{"formula": "AgAl₂Co", "sg": "P4/mmm, tetragonal", "xc": "MACE-MPA-0 (machine-learned potential)", "volume of the conventional unit cell (Z = 1) [Å³]": 55.20}
{"formula": "C₂SiW", "sg": "P6₃mc, hexagonal", "xc": "GGA-PBEsol", "volume of the conventional unit cell [Å³]": 92.39, "number of formula units Z": 2}